First-principles data

| Compound | Symmetry | Case | Theory | 50% quantile of the κ_L-weighted phonon frequency distribution for a 100 nm grain size [1/cm] | 90% quantile of the κ_L-weighted phonon frequency distribution for a 100 nm grain size [1/cm] |
|---|---|---|---|---|---|
| triclinic Co2GeO3 | P-1 | 600 K | r2SCAN+U | 59 | 195 |
| rhombohedral ScCoSr3O6 | R-3c | 300 K | r2SCAN+U | 123 | 334 |
| tetragonal CuCa2O2Cl2 | I4/mmm | 300 K | r2SCAN | 93 | 391 |
| trigonal SnMgTeO6 | P-31c | 600 K | r2SCAN | 100 | 266 |
| Cs3Na2SnP3 | Cmce | at 300 K | r2SCAN+rVV10 | 30 | 137 |
| rhombohedral CoNi2TeO6 | R3 | 600 K | r2SCAN+U | 90 | 177 |
| orthorhombic AlSr3P3 | Cmce | 600 K | r2SCAN+rVV10 | 46 | 113 |